Computed values

Mg2VO3 in C2/m, monoclinic by r²SCAN => magnetic moment per formula unit 0.00 μB
Ag2CdGa4Se8 in P2, monoclinic by r²SCAN+rVV10 => magnetic moment per formula unit 0.00 μB